First-principles data

DFT-HSE06 run on BeFe₂Si (Fm3̄m) finished: total magnetic moment per atom = 0.34 μB per atom